Calculated properties

DFT-r2SCAN gives Hf3Ni12Sc in P4/mmm a volume of the conventional unit cell (16 atoms) of 200.3 Å³ and a volume per atom of 12.52 Å³.